Lu3Os (Pnma) was studied in r2SCAN meta-GGA, where its magnetic moment equals 0.00 μB per atom. CsCu3Zn2Ti2O10Cl (P-3m1) was studied in r2SCAN meta-GGA, where its magnetic moment equals 0.00 μB per atom. Within r2SCAN meta-GGA, Cu<sub>5</sub>Pd<sub>4</sub>Sb (P-1, No. 2) is found to have a magnetic moment of 0.00 μB per atom. Ce<sub>2</sub>Cs<sub>2</sub>SSe<sub>3</sub> (P3m1, No. 156) was studied in r2SCAN+rVV10, where its magnetic moment equals 0.00 μB per atom. AuCaY<sub>2</sub> (Cmcm, No. 63) was studied in r2SCAN meta-GGA, where its magnetic moment equals 0.26 μB per atom. Co<sub>3</sub>GdO<sub>6</sub> (C2/m, No. 12) was studied in r2SCAN+U, where its magnetic moment equals 0.70 μB per atom. Within r2SCAN+rVV10, K2Sn2O3 (R32) is found to have a magnetic moment of 0.00 μB per atom. Cl<sub>6</sub>Fe<sub>2</sub>KNa (C2/c, No. 15) was studied in r2SCAN+U+rVV10, where its magnetic moment equals 0.00 μB per atom. Ag<sub>2</sub>S<sub>4</sub>TiTl<sub>2</sub> (P4<sub>2</sub>/mcm, No. 132) was studied in r2SCAN+rVV10, where its magnetic moment equals 0.00 μB per atom. gillardite (Cl<sub>2</sub>Cu<sub>3</sub>H<sub>6</sub>NiO<sub>6</sub>) was studied in r2SCAN+U, where its magnetic moment equals 0.00 μB per atom. Within r2SCAN meta-GGA, IrNi<sub>3</sub>Sb<sub>4</sub>Sr<sub>2</sub> (P-4m2, No. 115) is found to have a magnetic moment of 0.01 μB per atom. Within r2SCAN meta-GGA, Co<sub>3</sub>FeN<sub>4</sub> (I-42m, No. 121) is found to have a magnetic moment of 0.16 μB per atom.